Calculated properties

Rb2NaBAs2 in C2/m; r2SCAN+rVV10; unit-cell volume 738.2 Å³; number of atoms in the cell 24